* ScNb3(PO4)6 (R3): r2SCAN meta-GGA largest shear thickness coupling k2 0.1 %, largest clamped film e31f 0.12 C/m², largest harvesting figure 0.15 GPa
* AgAlTeS (Cc): r²SCAN+rVV10 and r²SCAN largest shear thickness coupling k2 3.6 %, largest clamped film e31f 0.30 C/m², largest harvesting figure 1.2 GPa
* Cd5SeS4 (R3m): r²SCAN+rVV10 and r²SCAN largest shear thickness coupling k2 4.9 %, largest clamped film e31f 0.36 C/m², largest harvesting figure 1.6 GPa
* B2SeS2 (I41md): r2SCAN meta-GGA largest shear thickness coupling k2 0.4 %, largest clamped film e31f 0.17 C/m², largest harvesting figure 0.46 GPa
* LaSiO3F (P-62c): r2SCAN meta-GGA largest shear thickness coupling k2 8.9 %, largest clamped film e31f 1.00 C/m², largest harvesting figure 9.1 GPa
* BaSi4O9 (P-6c2): r2SCAN meta-GGA largest shear thickness coupling k2 0.0 %, largest clamped film e31f 0.01 C/m², largest harvesting figure 0 GPa
* Ti3O3N2 (Cm): r2SCAN meta-GGA largest shear thickness coupling k2 0.4 %, largest clamped film e31f 0.55 C/m², largest harvesting figure 1.4 GPa
* wurtzite-stannite Cu2ZnSnS4: r2SCAN meta-GGA largest shear thickness coupling k2 0.8 %, largest clamped film e31f 0.28 C/m², largest harvesting figure 0.8 GPa
* FeSb3(PO4)6 (R3): r²SCAN+U and HSE06 largest shear thickness coupling k2 0.1 %, largest clamped film e31f 0.07 C/m², largest harvesting figure 0.08 GPa
* ZnMnSe2 (P3m1): r²SCAN and PBEsol+U largest shear thickness coupling k2 0.4 %, largest clamped film e31f 0.12 C/m², largest harvesting figure 0.17 GPa
* Cu2ZnSiTeSe3 (Cm): r2SCAN meta-GGA largest shear thickness coupling k2 0.1 %, largest clamped film e31f 0.07 C/m², largest harvesting figure 0 GPa
* InGa2Sb3 (Cc): r²SCAN+rVV10 and r²SCAN largest shear thickness coupling k2 0.7 %, largest clamped film e31f 0.22 C/m², largest harvesting figure 0.3 GPa
* Lu4Zr3O12 (P1): r2SCAN meta-GGA largest shear thickness coupling k2 0.6 %, largest clamped film e31f 0.41 C/m², largest harvesting figure 0.8 GPa